| Compound | Symmetry | Functional | Result |
|---|---|---|---|
| RuRhAgTi | F-43m | r2SCAN | conventional cell volume 238.7 Å³; number of formula units Z 4; volume per atom 14.92 Å³ |
| NiPb4 | P3121 | r2SCAN | unit-cell volume (Z = 3) 390.2 Å³ |
| PdCu3 | Cmcm | PET-OMat-S (machine-learned potential) | cell volume (Z = 4) 205.3 Å³; volume per atom 12.83 Å³ |
| CaSbO2Cl | Pbcm | r2SCAN | volume of the conventional unit cell (20 atoms) 345.8 Å³; volume per atom 17.29 Å³ |
| Hf2Co2Ir | P4/mbm | r2SCAN | unit cell volume (Z = 2) 151.3 Å³ |
| K2TiBr4I2 | C2/m | PET-OMat-S (machine-learned potential) | unit-cell volume (18 atoms) 676.8 Å³ |
| CaAu2Ge2 | I4/mmm | PBE | unit cell volume (Z = 2) 211.8 Å³; volume per atom 21.18 Å³ |
| Hf3V4Fe2 | P-1 | r2SCAN | unit cell volume 279.4 Å³; number of formula units Z 2 |